Simulation summary

* MnSiO3 (C2/c): HSE06 unit-cell volume (Z = 16) 940.0 Å³, volume per atom 11.75 Å³
* SiGeAs2O (#4): r2SCAN unit-cell volume 209.9 Å³, number of formula units Z 2
* LaAlSe2 (#26): PET-OMat-S (machine-learned potential) unit-cell volume (8 atoms) 200.6 Å³
* YTi3O6 (P-1): r2SCAN unit-cell volume (10 atoms) 122.1 Å³